Calculated properties

1. Ca2Lu3Zn2N5 [I4/mmm]: r²SCAN ħω_p (minimum over directions) 1.22 eV, largest principal plasma frequency 3.79 eV, ω<sub>p</sub>,a 3.79 eV, b-axis plasma energy ħω_p 3.79 eV, ħω_p,c 1.22 eV, r.m.s. velocity on the Fermi surface 4.49 10⁵ m/s